Crystal	Symmetry	Theory	Result
Ti6SnN	R-3m	r²SCAN	volume of the conventional unit cell (hexagonal axes, Z = 3) 385.9 Å³; volume per atom 16.08 Å³
MnFe3Pt4Ni5	Cm	r²SCAN	volume of the conventional unit cell 333.0 Å³; number of formula units Z 2
Ba3Rh2In	P2_1/c	r²SCAN	volume of the conventional unit cell 797.0 Å³; number of atoms in the cell 24
AgAu	Pmma	r²SCAN	volume of the conventional unit cell 69.68 Å³; number of formula units Z 2; volume per atom 17.42 Å³